Computed values

Task: estimate the DFT-r2SCAN result for ZnGe13Si17P [P1].
Answer: nearest neighbours (Si–P) 2.31 Å, nearest neighbours (Si–Si) 2.34 Å, nearest neighbours (Zn–P) 2.35 Å, nearest neighbours (Ge–P) 2.38 Å and nearest neighbours (Ge–Si) 2.38 Å

Task: estimate the r2SCAN+rVV10 result for Hg3Tl2S2 [Cmmm, no. 65].
Answer: nearest neighbours (Hg–S) 2.31 Å, nearest neighbours (Tl–S) 3.01 Å and nearest neighbours (Hg–Hg) 3.13 Å

Task: estimate the r2SCAN+U+rVV10 result for CsRb2MnBr5 [I4/mcm].
Answer: nearest neighbours (Mn–Br) 2.49 Å, nearest neighbours (Rb–Br) 3.37 Å and nearest neighbours (Cs–Br) 3.80 Å

Task: estimate the DFT-r2SCAN result for Ac2MnNpO8 [P-1, no. 2].
Answer: nearest neighbours (Mn–O) 1.86 Å, nearest neighbours (Np–O) 1.90 Å and nearest neighbours (Ac–O) 2.42 Å

Task: estimate the DFT-r2SCAN result for Hf2Pd3Au4 [C2/m].
Answer: nearest neighbours (Hf–Pd) 2.75 Å, nearest neighbours (Au–Au) 2.83 Å and nearest neighbours (Pd–Au) 2.84 Å

Q: What does DFT-r2SCAN give for Ce2TiWN6 [P21/c, no. 14]?
A: The nearest neighbours (W–N) is 2.00 Å, the nearest neighbours (Ti–N) is 2.04 Å and the nearest neighbours (Ce–N) is 2.32 Å.

Task: estimate the DFT-r2SCAN result for zinc selenite [Pbca, no. 61].
Answer: nearest neighbours (Se–O) 1.69 Å and nearest neighbours (Zn–O) 1.97 Å

Q: What does DFT-r2SCAN give for Fr3Li2F5 [Fmm2, no. 42]?
A: The nearest neighbours (Li–F) is 1.84 Å and the nearest neighbours (Fr–F) is 3.00 Å.

Q: What does DFT-r2SCAN give for LiAg2Bi3S6 [C2/m, no. 12]?
A: The nearest neighbours (Li–S) is 2.72 Å, the nearest neighbours (Ag–S) is 2.76 Å and the nearest neighbours (Bi–S) is 2.76 Å.

Q: What does DFT-r2SCAN give for CoPd5Cu4 [P4/mmm, no. 123]?
A: The nearest neighbours (Pd–Cu) is 2.57 Å and the nearest neighbours (Co–Pd) is 2.60 Å.

Q: What does DFT-r2SCAN give for Hf2Nb4In3C3 [C2/c]?
A: The nearest neighbours (Nb–C) is 2.19 Å, the nearest neighbours (Hf–C) is 2.26 Å and the nearest neighbours (Hf–In) is 3.05 Å.

Task: estimate the DFT-r2SCAN result for La3Mg2In [P4/mmm].
Answer: nearest neighbours (La–In) 3.42 Å and nearest neighbours (La–Mg) 3.43 Å

Q: What does DFT-r2SCAN give for Ca2YS3 [Immm]?
A: The nearest neighbours (Y–S) is 2.78 Å and the nearest neighbours (Ca–S) is 2.81 Å.

Task: estimate the DFT-r2SCAN result for Y3N2S [P63/mmc, no. 194].
Answer: nearest neighbours (Y–N) 2.39 Å and nearest neighbours (Y–S) 2.80 Å

Task: estimate the r2SCAN+rVV10 result for CdIn2NpCl8 [P2/m, no. 10].
Answer: nearest neighbours (Cd–Cl) 2.45 Å, nearest neighbours (Np–Cl) 2.59 Å and nearest neighbours (In–Cl) 3.03 Å

Q: What does DFT-r2SCAN give for magnesium orthovanadate [R-3m, no. 166]?
A: The nearest neighbours (V–O) is 1.70 Å and the nearest neighbours (Mg–O) is 2.03 Å.

Task: estimate the r2SCAN+rVV10 result for NaSn2Cl5 [Pnnm, no. 58].
Answer: nearest neighbours (Sn–Cl) 2.56 Å and nearest neighbours (Na–Cl) 2.77 Å

Q: What does r2SCAN+U give for Pb2VO(SeO3)3 [P21/c]?
A: The nearest neighbours (V–O) is 1.64 Å, the nearest neighbours (Se–O) is 1.68 Å and the nearest neighbours (Pb–O) is 2.40 Å.

Q: What does r2SCAN+rVV10 give for CsTmS2 [P63/mmc]?
A: The nearest neighbours (Tm–S) is 2.72 Å and the nearest neighbours (Cs–S) is 3.44 Å.

Q: What does DFT-r2SCAN give for LaCu7O12 [Im-3]?
A: The nearest neighbours (Cu–O) is 1.85 Å and the nearest neighbours (La–O) is 2.61 Å.

Q: What does DFT-r2SCAN give for CaMg2In [Pmmn, no. 59]?
A: The nearest neighbours (Mg–In) is 3.03 Å and the nearest neighbours (Ca–In) is 3.32 Å.

Task: estimate the r2SCAN+rVV10 result for C10H20MgO12 [P-1, no. 2].
Answer: nearest neighbours (H–O) 0.97 Å, nearest neighbours (H–C) 1.08 Å, nearest neighbours (C–O) 1.26 Å and nearest neighbours (Mg–O) 2.04 Å

Task: estimate the r2SCAN+rVV10 result for MoTeSe [P63mc, no. 186].
Answer: nearest neighbours (Mo–Se) 2.54 Å and nearest neighbours (Mo–Te) 2.71 Å

Q: What does DFT-r2SCAN give for LiY4ZnAl2 [R-3m, no. 166]?
A: The nearest neighbours (Y–Zn) is 3.06 Å, the nearest neighbours (Y–Al) is 3.08 Å and the nearest neighbours (Li–Y) is 3.17 Å.

Q: What does r2SCAN+rVV10 give for CdMnSe2 [P3m1]?
A: The nearest neighbours (Mn–Se) is 2.53 Å and the nearest neighbours (Cd–Se) is 2.62 Å.

Task: estimate the r2SCAN+U result for manganese metavanadate [C2/c, no. 15].
Answer: nearest neighbours (V–O) 1.65 Å and nearest neighbours (Mn–O) 2.09 Å

Q: What does DFT-r2SCAN give for sodium chromate [Cmcm, no. 63]?
A: The nearest neighbours (Cr–O) is 1.63 Å and the nearest neighbours (Na–O) is 2.29 Å.

Task: estimate the DFT-r2SCAN result for MgPd2Zn2 [C2/m, no. 12].
Answer: nearest neighbours (Pd–Zn) 2.61 Å and nearest neighbours (Mg–Pd) 2.63 Å

Q: What does r2SCAN+rVV10 give for Cs2HgI2Br2 [P21/m]?
A: The nearest neighbours (Hg–Br) is 2.70 Å, the nearest neighbours (Hg–I) is 2.75 Å and the nearest neighbours (Cs–Br) is 3.61 Å.

Q: What does DFT-r2SCAN give for Ba6AuP [P-31c, no. 163]?
A: The nearest neighbours (Ba–P) is 3.19 Å and the nearest neighbours (Ba–Au) is 3.32 Å.

Task: estimate the DFT-r2SCAN result for SrPt3As [P4mm, no. 99].
Answer: nearest neighbours (Pt–As) 2.36 Å and nearest neighbours (Sr–Pt) 3.07 Å

Task: estimate the DFT-r2SCAN result for Rb3Au7 [Cmmm].
Answer: nearest neighbours (Au–Au) 2.65 Å and nearest neighbours (Rb–Au) 3.47 Å